| compound | space group | functional | result |
|---|---|---|---|
| ordered Mg0.5Zn0.5O | Pna2_1 | HSE06 | volume of the conventional unit cell (16 atoms) 189.9 Å³ |
| InNbO3 | R-3 | r²SCAN+rVV10 | cell volume V (hexagonal axes, Z = 6) 504.3 Å³ |
| Sr3CaZn2N4 | Amm2 | PBEsol | volume of the conventional unit cell 359.2 Å³; number of formula units Z 2 |
| LaIrGeO | P4/nmm | r2SCAN | unit-cell volume 147.8 Å³; number of formula units Z 2 |
| ZrPt | Cmcm | PET-OMATPES (a learned potential that was trained on r²SCAN), at its own relaxed structure and not DFT's | unit cell volume (8 atoms) 153.1 Å³ |
| Na4CdAs2 | R-3m | HSE06 | unit cell volume (hexagonal axes) 602.2 Å³; number of formula units Z 3; volume per atom 28.68 Å³ |
| A15 Nb3Ga | - | MS0 | volume of the unit cell (8 atoms) 135.7 Å³; volume per atom 16.96 Å³ |
| La2TaNb3Ru4 | C222 | HSEsol+SOC | volume of the conventional unit cell 403.2 Å³; number of formula units Z 2; volume per atom 20.16 Å³ |
| Li2InGaSe2Te2 | C2 | PBEsol | unit cell volume 440.8 Å³; number of formula units Z 2 |
| Be5Zr | P6/mmm | PBE | unit-cell volume (Z = 1) 62.37 Å³; volume per atom 10.39 Å³ |
| Ca2RuSbO6 | C2/m | r2SCAN | unit cell volume 240.7 Å³; number of atoms in the cell 20 |
| SrCaAuP | F-43m | r2SCAN | cell volume (16 atoms) 394.7 Å³ |
| In2SnS5 | P1 | r2SCAN | unit cell volume 239.4 Å³; number of formula units Z 1 |
| Zr6PtIn | Pm-3 | r2SCAN | volume of the conventional unit cell 169.4 Å³; number of atoms in the cell 8 |
| Ba4IrSe6 | R-3c | PBEsol | volume of the unit cell (hexagonal axes) 1917 Å³; number of formula units Z 6 |
| MgCd4S2Se3 | R3m | r2SCAN | cell volume (hexagonal axes) 806.5 Å³; number of formula units Z 3 |